DFT results

cubic Si (110)/rhombohedral LaAlO3 (10-14) junction | r2SCAN+rVV10 with HSE06 band edges | VBM of the film relative to the substrate: 4.47 eV | CBM of the film relative to the substrate: 0.340 eV; vs lab value: the interface of LaAlO3 with Si: conduction band offset = 2.4 eV (LaAlO3's edge is the higher); the interface of Si with LaAlO3: valence band offset = 3.2 eV (in size, film, XPS)
tetragonal PtS (001)/rhombohedral Al2O3 (01-12) junction, lattice match 3 | r2SCAN+rVV10 with HSE06 band edges | VBM of the film relative to the substrate: 1.49 eV | CBM of the film relative to the substrate: -5.14 eV
Fd-3m La2Zr2O7(110) on Fm-3m LiI(100), fit 2 | r2SCAN+rVV10 with HSE06 band edges | VBM of the film relative to the substrate: -1.04 eV | CBM of the film relative to the substrate: -0.460 eV
cubic Si (111)/orthorhombic Ag3PSe4 (010) junction | r2SCAN+rVV10 with HSE06 band edges | VBM of the film relative to the substrate: 0.16 eV | CBM of the film relative to the substrate: -0.05 eV